Computed values

Crystal, Symmetry, System, Method, Result, experiment
zinc-blende InP, F-43m, -1.5% uniaxial strain along [001], PBEsol, electron band mass 0.05 mₑ, unstrained InP (F-43m): electron mass = 0.075 m_e (band edge)
Sc2Ti2O5Se2, I4/mmm, -, HSE06, theoretical minimum direct energy gap 1.29 eV, -
BeTaSi, "P6₃/mmc, no. 194", -, PET-OMAD-S (machine-learned potential), lowest ω_opt(Γ) (< 0 if imaginary) 116.6 cm^-1, -
KF₅, "Fmm2, no. 42", -, vdW-DF3-opt2, magnetic moment per atom 0.00 μB/atom, -
CoPt₂, "I4/mcm, no. 140", -, PBE, E_f 0.09 eV atom⁻¹, -
Ba₂ZnN₂ (110), "I4/mmm, no. 139", -, r²SCAN+rVV10, surface formation energy 0.55 J m⁻², -
Eu₃In₂C₂, "I4/mmm, no. 139", -, r2SCAN, crystallographic density Dx 6.65 g/cm3; cohesive energy 4.08 eV atom⁻¹; density of states at the Fermi energy 0.66 per eV per atom, -
K₂S, "Fm3̄m, no. 225", -, GLLB-SC, electron band mass 0.45 mₑ, -